DFT results

Ca1 Ge1 Si1 (space group C2/m, no. 12) by r2SCAN => calcium electric field gradient (Vzz) -1.49 ×10²¹ V/m², calcium electric field gradient (EFG) asymmetry parameter 0.00, Ca NQCC (absolute value) 1.47 MHz, highest pure quadrupole resonance frequency of calcium 0.315 MHz, germanium electric field gradient (Vzz) -7.91 ×10²¹ V/m², germanium electric field gradient (EFG) asymmetry parameter 0.38
ordered ZnSe0.25Te0.75 (space group P3m1, no. 156), Al atom occupying a Zn lattice site (site 2 of 4), 25% Al-doped by WC => theoretical E_LUMO − E_HOMO 0.000 eV
Ca2 Mg1 Sn1 (space group P4/mmm, no. 123) by r2SCAN => calcium electric field gradient (Vzz) -0.61 ×10²¹ V/m², calcium electric field gradient (EFG) asymmetry parameter 0.42, Ca NQCC (absolute value) 0.603 MHz, highest pure quadrupole resonance frequency of calcium 0.127 MHz, magnesium electric field gradient (Vzz) -1.26 ×10²¹ V/m², magnesium electric field gradient (EFG) asymmetry parameter 0.00
CsPtHCl6 (space group P1) by r2SCAN+rVV10 => [111]-direction electron mass 1.1 m_0, effective mass mn* for electrons 15° away from [01−1] 3.2 m_0, effective mass mn* for electrons 22° away from [1−1−1] 4.6 m_0
C3 O9 Y2 (space group I2_13, no. 199) by r2SCAN => Raman shift of the strongest line 1139 cm⁻¹, percent area of the most intense Raman band 16, differential Raman cross section per unit volume of the strongest line 26 ×10⁻⁹ per cm per sr, total Raman efficiency S_tot 160 ×10⁻⁹ per cm per sr, mean ε∞ 2.65
Ba2 In1 P1 Sb1 (space group P2_1/m, no. 11) by r2SCAN+rVV10 => theoretical band gap with SOC 0.00 eV
Ac2SiCl2 (space group P-3m1) by HSE06 => theoretical Eg^dir 1.07 eV, theoretical band gap with SOC 0.98 eV, theoretical lowest direct bandgap including spin-orbit interaction 0.98 eV
Bi1 S2 (space group C2/m, no. 12) by r2SCAN+rVV10 and r2SCAN => Raman shift of the strongest line 278 cm⁻¹, percent area of the most intense Raman band 25, differential Raman cross section per unit volume of the strongest line 11000 ×10⁻⁹ per cm per sr, total Raman efficiency S_tot 46000 ×10⁻⁹ per cm per sr, mean ε∞ 11.93